Computed values

According to GGA-PBEsol, Nd2Ni7P4 (space group Pmn21) has a median phonon energy weighted by contribution to the resistivity at 77 K of 16 meV.
According to r2SCAN meta-GGA, D019 Ir3Mo has a median phonon energy weighted by contribution to the resistivity at 77 K of 18 meV.
At the r2SCAN meta-GGA level, YNi2B2C (space group I4/mmm) shows a median phonon energy weighted by contribution to the resistivity at 77 K of 15 meV.
According to r2SCAN meta-GGA, TiBe (space group Pm-3m) has a median phonon energy weighted by contribution to the resistivity at 77 K of 20 meV.
At the r2SCAN meta-GGA level, HfSn2 (space group P6_222, No. 180) shows a median phonon energy weighted by contribution to the resistivity at 77 K of 11 meV.
According to r2SCAN meta-GGA, Nb2CP (space group P63/mmc) has a median phonon energy weighted by contribution to the resistivity at 77 K of 20 meV.
According to PBEsol + spin-orbit coupling, L10 PtZn (space group P4/mmm) has a median phonon energy weighted by contribution to the resistivity at 77 K of 11 meV.